| Compound | Symmetry | Theory | Result |
|---|---|---|---|
| TiVO4 | #7 | PBE | volume of the conventional unit cell (Z = 2) 125.1 Å³; volume per atom 10.42 Å³ |
| cubic scandium oxide | - | rVV10 | unit-cell volume 975.2 Å³; number of formula units Z 16; volume per atom 12.19 Å³ |
| KCl | Pm-3m | PBE | cell volume 56.39 Å³; number of atoms in the cell 2 |
| CuNi2Cl7 | #147 | r2SCAN | unit cell volume (20 atoms) 460.4 Å³ |
| MgYScPt2 | I-4m2 | PET-OMat-S (machine-learned potential) | volume of the conventional unit cell 210.3 Å³; number of atoms in the cell 10; volume per atom 21.03 Å³ |
| LiPN2 | #122 | PBE | unit cell volume 152.0 Å³; number of atoms in the cell 16 |
| fluorite-type lead fluoride | - | PBE | unit-cell volume (12 atoms) 218.6 Å³; volume per atom 18.22 Å³ |
| SnGeS4 | I-4 | PET-OMat-S (machine-learned potential) | unit cell volume 337.5 Å³; number of formula units Z 2; volume per atom 28.13 Å³ |
| Zr4In2BO | #164 | PET-OMat-S (machine-learned potential) | unit-cell volume (Z = 1) 151.3 Å³ |
| thallium gallium telluride | #140 | r²SCAN+rVV10 | volume of the conventional unit cell 489.9 Å³; number of atoms in the cell 16 |
| FePdAl2 | #123 | MACE-MPA-0 (machine-learned potential) | conventional cell volume 51.53 Å³; number of atoms in the cell 4 |
| RhTi4Al5 | #123 | HSE06 | volume of the conventional unit cell (Z = 1) 155.4 Å³; volume per atom 15.54 Å³ |